Simulation summary

DFT-r2SCAN run on amorphous SiO2/HfO2 stack with an oxide layer whose cations are 50% lithium and 50% magnesium (remark: a learned potential made the glass) finished: Vth change = -0.678 V, added thickness = 1.22 Å, energy per cation relative to the crystalline oxide = -0.302 eV
DFT-r2SCAN run on amorphous SiO2/HfO2 stack with an oxide layer whose cations are 50% barium and 50% strontium (remark: a learned potential made the glass) finished: Vth change = -1.17 V, added thickness = 2.81 Å, energy per cation relative to the crystalline oxide = -1.28 eV
DFT-r2SCAN run on amorphous SiO2/largely crystalline HfO2 with an oxide layer of 75% La and 25% Rb (remark: a learned potential made the glass) finished: Vth change = -1.153 V, added thickness = 2.941 Å, energy per cation relative to the crystalline oxide = -0.828 eV